First-principles data

## Sr2InIrO6 [P21/c, #14]
r²SCAN results
volume per atom: 13 Å³/atom